Computed values

1. SrICl (space group Pnma): r2SCAN unit cell volume (12 atoms) 376.1 Å³
2. MgHgSe2 (space group Cm): r²SCAN+rVV10 unit cell volume (8 atoms) 199.4 Å³
3. Ta<sub>3</sub>W<sub>4</sub> (space group R3m): SevenNet-0 (machine-learned potential) volume of the unit cell (hexagonal axes) 355.2 Å³, number of atoms in the cell 21
4. Cu<sub>2</sub>GaAlTe<sub>4</sub> (space group Fmm2): PET-OMAD-S (machine-learned potential) cell volume V 863.1 Å³, number of formula units Z 4
5. LiIn<sub>2</sub>GaI<sub>4</sub> (space group P2/m): r²SCAN+rVV10 conventional cell volume (8 atoms) 284.2 Å³, volume per atom 35.53 Å³
6. Ca<sub>4</sub>BiTe<sub>2</sub>Br (space group Cccm): PET-MAD-S 1.6+D3(BJ) (machine-learned potential) conventional cell volume (Z = 4) 1008 Å³
7. PbSnSeTe (space group P4/mmm): PET-MAD-S 1.6 (machine-learned potential) unit-cell volume (Z = 1) 125.7 Å³
8. In<sub>2</sub>Ge<sub>2</sub>Te<sub>7</sub> (space group Fd-3m): r2SCAN cell volume V (Z = 8) 2828 Å³
9. InAuSn (space group I4/mmm): AM05 unit cell volume 271.2 Å³, number of atoms in the cell 12, volume per atom 22.60 Å³
10. inverse spinel Co<sub>2</sub>VO<sub>4</sub> (space group Imma): r2SCAN volume of the unit cell 287.6 Å³, number of atoms in the cell 28, volume per atom 10.27 Å³
11. W<sub>2</sub>RuPt (space group P4/mmm): SOGGA unit cell volume (Z = 1) 58.59 Å³
12. BN (space group Fmm2): rVV10 unit cell volume (8 atoms) 72.82 Å³